## Cu3Hg2Ga3Ge4Te16 [P-4, no. 81], temperature: 300, mass of: Hg, mass: 67.0
Boltzmann equation in r2SCAN, with Hg's mass set to 67 results
share of the lattice thermal conductivity that is tunnelling between modes at 300 K by the Boltzmann equation in r2SCAN, with one element's mass changed: 4.97 %
share of the heat-carrying phonons' scattering that is by four-phonon collisions at 300 K by the Boltzmann equation in r2SCAN, with one element's mass changed: 13.0 %
free path beyond which half of the heat is carried at 300 K by the Boltzmann equation in r2SCAN, with one element's mass changed: 73.2 nm
lattice thermal conductivity along a at 300 K by the Boltzmann equation in r2SCAN, with one element's mass changed: 1.91 W/(m K)
lattice thermal conductivity along b at 300 K by the Boltzmann equation in r2SCAN, with one element's mass changed: 1.91 W/(m K)
lattice thermal conductivity along c at 300 K by the Boltzmann equation in r2SCAN, with one element's mass changed: 2.59 W/(m K)

## ZnHfN2 [P3m1], temperature: 300, mass of: Hf, mass: 91.2
Boltzmann equation in r2SCAN, with Hf's mass set to 91.2 results
share of the lattice thermal conductivity that is tunnelling between modes at 300 K by the Boltzmann equation in r2SCAN, with one element's mass changed: 2.45 %
share of the heat-carrying phonons' scattering that is by four-phonon collisions at 300 K by the Boltzmann equation in r2SCAN, with one element's mass changed: 9.8 %
free path beyond which half of the heat is carried at 300 K by the Boltzmann equation in r2SCAN, with one element's mass changed: 24.8 nm
lattice thermal conductivity along a at 300 K by the Boltzmann equation in r2SCAN, with one element's mass changed: 9.83 W/(m K)
lattice thermal conductivity along b at 300 K by the Boltzmann equation in r2SCAN, with one element's mass changed: 9.83 W/(m K)
lattice thermal conductivity along c at 300 K by the Boltzmann equation in r2SCAN, with one element's mass changed: 7.90 W/(m K)

## NaInS2 [R-3m, no. 166], temperature: 300, mass of: Na, mass: 7.0
Boltzmann equation in r2SCAN, with Na's mass set to 7 results
share of the lattice thermal conductivity that is tunnelling between modes at 300 K by the Boltzmann equation in r2SCAN, with one element's mass changed: 7.22 %
share of the heat-carrying phonons' scattering that is by four-phonon collisions at 300 K by the Boltzmann equation in r2SCAN, with one element's mass changed: 6.7 %
free path beyond which half of the heat is carried at 300 K by the Boltzmann equation in r2SCAN, with one element's mass changed: 10.4 nm
lattice thermal conductivity along a at 300 K by the Boltzmann equation in r2SCAN, with one element's mass changed: 3.73 W/(m K)
lattice thermal conductivity along b at 300 K by the Boltzmann equation in r2SCAN, with one element's mass changed: 3.73 W/(m K)
lattice thermal conductivity along c at 300 K by the Boltzmann equation in r2SCAN, with one element's mass changed: 1.95 W/(m K)